Calculated properties

We ran PBE+D3 on SnSiO4 in Cmmm, No. 65 and found that its volume of the conventional unit cell is 123.8 Å³ and its number of formula units Z is 2. We ran rigid-ion Morse (force field) on TiSiO4 in P2, No. 3 and found that its unit cell volume (Z = 3) is 279.8 Å³. When TaNb6VC4 in P3m1, No. 156 is calculated with PET-OMAD-S (machine-learned potential), the conventional cell volume is 160.8 Å³ and the number of formula units Z is 1. When Ag2P2TeS5 in Cm, No. 8 is calculated with PET-OMat-S (machine-learned potential), the unit cell volume is 492.1 Å³ and the number of formula units Z is 2.